DFT results

Task: estimate the DFT (r2SCAN) result for orthorhombic Hg₃GeS₂Se₂ (Cmmm) (remark: doubtful: two programs disagree under PBEsol).
Answer: extinction coefficient at 589 nm 1.885

Q: What does mBJ give for orthorhombic Hg₃MgSe₂Te₂ (Cmm2) (same cell size and shape as MgCd₃Se₂Te₂) (remark: doubtful)?
A: The extinction coefficient at 589 nm is 0.513.